DFT results

compound; space group; theory; result; experiment
CaSc₂HfS₆ (calcium scandium hafnium sulfide); R3, rhombohedral; r²SCAN; "convex hull distance ΔE_hull 53 meV per atom; cohesive energy 5.50 eV atom⁻¹; ρ_calc 3.74 g/cm3; ΔEf with SOC -2.081 eV atom⁻¹"; -
RbLiPbBr4; P21/m; r²SCAN+rVV10; "convex hull distance ΔE_hull 34 meV per atom; cohesive energy 3.14 eV atom⁻¹; ρ_calc 4.68 g/cm3; ΔEf with SOC -1.460 eV atom⁻¹"; -
Ge1 K4 Se4; P4̄3n, cubic; r²SCAN+rVV10; "convex hull distance ΔE_hull 0.0 meV per atom; cohesive energy 3.25 eV atom⁻¹; ρ_calc 3.15 g/cm3"; Ge1 K4 Se4 (cubic): density = 3.155 g/cm³ (203 K, X-ray density)
C₁₆H₁₄CdN₆S₄; P1̄, triclinic; r²SCAN+rVV10; "convex hull distance ΔE_hull 215 meV per atom; cohesive energy 4.85 eV atom⁻¹; ρ_calc 1.75 g/cm3"; -
Rb₂Co₃S₄ (rubidium cobalt sulfide); Ibam, orthorhombic; r²SCAN; "convex hull distance ΔE_hull 0.0 meV per atom; cohesive energy 3.90 eV atom⁻¹; ρ_calc 3.85 g/cm3"; -
Ba₁₄Sn₃As₁₂ (barium tin arsenide); R3, rhombohedral; r²SCAN+rVV10; "convex hull distance ΔE_hull 0.0 meV per atom; cohesive energy 3.96 eV atom⁻¹; ρ_calc 5.41 g/cm3; ΔEf with SOC -1.264 eV atom⁻¹"; -
K₂IrAgH₆ (potassium iridium silver hydride); P3̄m1, trigonal; r²SCAN; "convex hull distance ΔE_hull 31 meV per atom; cohesive energy 2.91 eV atom⁻¹; ρ_calc 4.21 g/cm3; ΔEf with SOC -0.342 eV atom⁻¹"; -
Na₄Sc₃PuS₈ (sodium scandium plutonium sulfide); R3̄m, rhombohedral; r²SCAN; "convex hull distance ΔE_hull 17 meV per atom; cohesive energy 4.69 eV atom⁻¹; ρ_calc 3.59 g/cm3; ΔEf with SOC -1.978 eV atom⁻¹"; -